Calculated properties

PBEsol predicts that rhombohedral Co$_{3}$CrSc$_{2}$ (space group R-3m, no. 166) has a cell volume V (hexagonal axes) of 236.4 Å³ and a number of atoms in the cell of 18. PBE predicts that monoclinic CrCs$_{3}$Cl$_{6}$ (space group P2$_{1}$/c, no. 14) has a cell volume V (20 atoms) of 710.8 Å³. r²SCAN predicts that hexagonal Ni$_{3}$VTa$_{2}$ (space group P6$_{3}$/mmc, no. 194) has a cell volume V (Z = 2) of 157.9 Å³ and a volume per atom of 13.16 Å³. r²SCAN predicts that orthorhombic magnesium sulfate (space group Pmn2$_{1}$, no. 31) has a cell volume V of 127.0 Å³ and a number of atoms in the cell of 12. PET-MAD-S 1.6+D3(BJ) (machine-learned potential) predicts that MoSTe (space group P-3m1) has a cell volume V of 129.5 Å³ and a number of atoms in the cell of 6. MACE-MPA-0 (machine-learned potential) predicts that tetragonal Co$_{4}$MoMn$_{3}$ (space group I4/mmm, no. 139) has a cell volume V of 186.5 Å³, a number of atoms in the cell of 16 and a volume per atom of 11.66 Å³. r2SCAN+U gives Na2CoO3 (space group Cmc21) a cell volume V of 336.5 Å³ and a number of atoms in the cell of 24. r²SCAN gives cubic Pt$_{3}$PdTi$_{4}$Si$_{4}$ (space group P-43m, no. 215) a cell volume V (12 atoms) of 201.7 Å³. PET-OMat-S (machine-learned potential) gives orthorhombic VWO$_{4}$ (space group Cmmm, no. 65) (remark: doubtful: it relaxed to a cell whose proportions differ from the given one's by over 8%) a cell volume V of 137.6 Å³ and a number of atoms in the cell of 12. PET-OMat-S+D3(BJ) (machine-learned potential) gives trigonal Be$_{7}$HgS$_{5}$Se$_{3}$ (space group P3m1, no. 156) a cell volume V (16 atoms) of 259.1 Å³. r²SCAN predicts that orthorhombic MoNaO$_{3}$ (space group Pnma, no. 62) has a cell volume V (20 atoms) of 226.4 Å³. r²SCAN predicts that tetragonal NiAl$_{3}$Rh$_{4}$Mo$_{8}$ (space group I4/mmm, no. 139) has a cell volume V (32 atoms) of 466.4 Å³. LAK gives tetragonal AlMnCr (space group I4mm, no. 107) a cell volume V of 72.72 Å³, a number of formula units Z of 2 and a volume per atom of 12.12 Å³. r2SCAN+rVV10 predicts that tetragonal Zn$_{2}$HgMgTe$_{4}$ (space group I-42m, no. 121) has a cell volume V of 495.2 Å³ and a number of formula units Z of 2. r²SCAN gives monoclinic K$_{2}$Ge$_{2}$F$_{4}$ICl (space group Pm, no. 6) a cell volume V of 255.8 Å³ and a number of formula units Z of 1. PET-OMat-S+D3(BJ) (machine-learned potential) predicts that rhombohedral GaInPAs (space group R3m, no. 160) has a cell volume V (hexagonal axes) of 291.0 Å³, a number of formula units Z of 3 and a volume per atom of 24.25 Å³. r2SCAN+rVV10 gives TaWSe3Te (space group P3m1) a cell volume V of 136.0 Å³ and a number of atoms in the cell of 6. r2SCAN+rVV10 gives triclinic potassium pentavanadate (space group P-1, no. 2) a cell volume V of 682.9 Å³ and a number of formula units Z of 2. r²SCAN predicts that hexagonal Be$_{2}$W$_{2}$C$_{3}$ (space group P6$_{3}$/mmc, no. 194) has a cell volume V of 245.0 Å³ and a number of formula units Z of 4. PBEsol predicts that CuCdHf2O6 (space group R3) has a cell volume V (hexagonal axes) of 360.8 Å³, a number of atoms in the cell of 30 and a volume per atom of 12.03 Å³. r²SCAN predicts that monoclinic Cu$_{2}$CeBa$_{2}$S$_{5}$ (space group C2/m, no. 12) has a cell volume V of 470.6 Å³ and a number of formula units Z of 2. r²SCAN gives hexagonal W$_{2}$Ti$_{3}$Si$_{3}$ (space group P6$_{3}$/mcm, no. 193) a cell volume V of 241.4 Å³ and a number of atoms in the cell of 16. r²SCAN gives orthorhombic Ir$_{2}$Ca$_{3}$Ge$_{3}$ (space group Cmcm, no. 63) a cell volume V of 672.0 Å³ and a number of formula units Z of 4. optB86b-vdW predicts that rhombohedral Ge$_{2}$BiSbTe$_{5}$ (space group R3m, no. 160) has a cell volume V (hexagonal axes, Z = 3) of 843.0 Å³. r²SCAN predicts that trigonal W$_{2}$TaN$_{5}$ (space group P3, no. 143) has a cell volume V of 266.4 Å³ and a number of formula units Z of 3. r2SCAN+rVV10 predicts that cubic NiPt (space group P2$_{1}$3, no. 198) has a cell volume V of 107.0 Å³ and a number of formula units Z of 4. r²SCAN gives BaLaMg2Co (space group P4/mmm) a cell volume V (5 atoms) of 144.3 Å³. HISS gives D022 zirconium trialuminide a cell volume V (Z = 2) of 139.0 Å³. PET-OMat-S (machine-learned potential) predicts that monoclinic RuMnP$_{2}$ (space group P2$_{1}$/m, no. 11) has a cell volume V of 99.81 Å³ and a number of atoms in the cell of 8. PET-OMat-S (machine-learned potential) predicts that Pd3PtHg2Te6 (space group C2/m) has a cell volume V (Z = 2) of 613.2 Å³. LDA gives GaAl2PSb2 (space group Imm2) a cell volume V (Z = 2) of 302.2 Å³ and a volume per atom of 25.18 Å³. MS2 gives orthorhombic RhCeAs (space group Pnma, no. 62) a cell volume V of 226.6 Å³ and a number of atoms in the cell of 12.